Simulation summary

Within Meep, on r²SCAN, Ti2GaN (P63/mmc) (gap: HSE06) is found to have a best focus (BF) difference between two pitches on the photomask of 9.5 nm and a dense-line contrast of the mask of 92.0 %.